Within MN15-L, CCdN<sub>2</sub> (I-42d) is found to have a calculated smallest direct gap of 2.541 eV.

Within GGA-PBEsol, CaO<sub>2</sub>Zn (P-4m2) is found to have a calculated smallest direct gap of 1.861 eV.

Within TPSSh, SiS2 (P21/c) is found to have a calculated smallest direct gap of 4.126 eV.

Ag<sub>2</sub>CaO<sub>4</sub>Sn (P2/m) (same cell size and shape as K<sub>2</sub>CaSnO<sub>4</sub>) was studied in r²SCAN (remark: doubtful: the gap is so narrow that the bands may be crossed or inverted), where its calculated smallest direct gap equals 0.381 eV.